First-principles data

We ran r2SCAN+rVV10 on C18H26N4NiO4 [#2] and found that its Ni atomic magnetic moment μ(Ni) is 1.63 μB.
When Cs3RuCl6 [C2/m] is calculated with r2SCAN+rVV10, the Ru atomic magnetic moment μ(Ru) is 0.74 μB.
When Fe2AuAl [#139] is calculated with r²SCAN, the Fe atomic magnetic moment μ(Fe) is 2.89 μB, the Au atomic magnetic moment μ(Au) is 0.04 μB and the Al atomic magnetic moment μ(Al) is -0.12 μB.
When Cs2NbF6 [#12] is calculated with r²SCAN, the Nb atomic magnetic moment μ(Nb) is 0.47 μB.
When Ti4Ni2Zn5 [#10] is calculated with r²SCAN, the Ni atomic magnetic moment μ(Ni) is -0.08 μB.
When Nb3CrMn8 [#8] is calculated with r²SCAN, the Cr atomic magnetic moment μ(Cr) is 3.20 μB.
When LaScMg2 [#123] is calculated with r²SCAN, the La atomic magnetic moment μ(La) is 0.17 μB and the Sc atomic magnetic moment μ(Sc) is -0.19 μB.
We ran r2SCAN+U on RbK2UCl6 [#146] and found that its U atomic magnetic moment μ(U) is 2.73 μB.
We ran r²SCAN on Am6WO12 [#148] and found that its Am atomic magnetic moment μ(Am) is 5.31 μB and its W atomic magnetic moment μ(W) is 0.09 μB.
We ran r2SCAN+rVV10 on C7H5FeNO5 [#14] and found that its Fe atomic magnetic moment μ(Fe) is 3.51 μB.
When Ca2AgCoF8 [#65] is calculated with r2SCAN+U, the Ag atomic magnetic moment μ(Ag) is 0.32 μB and the Co atomic magnetic moment μ(Co) is 2.94 μB.
When Ni2RhPd [#47] is calculated with r²SCAN, the Ni atomic magnetic moment μ(Ni) is 0.99 μB, the Rh atomic magnetic moment μ(Rh) is 0.97 μB and the Pd atomic magnetic moment μ(Pd) is 0.31 μB.